First-principles data

At the r2SCAN+U level, tetragonal Cu3 O4 Si1 in I-42m shows a net moment of 0.00 μB/formula unit.